First-principles data

| formula | space group | functional | lowest optical phonon at the zone centre (negative if imaginary) [cm⁻¹] |
|---|---|---|---|
| Ga4PBi2Sb | R3m | PET-OMAD-S (machine-learned potential) | 25.28 |
| orthorhombic TiMo$_{2}$Al$_{9}$ intermetallic | No. 69 | r2SCAN meta-GGA | 98.68 |